Calculations on the (001) surface of titanium indium oxide (Ti9In3O2) [C2/m] with r²SCAN (remark: on the O side of (001), next to Ti) yield a barrier to splitting adsorbed H2 in r2SCAN of 0.06 eV, an energy of H2's fragments side by side in r2SCAN of -1.24 eV and a transition-state energy for splitting H2 in r2SCAN of -0.14 eV.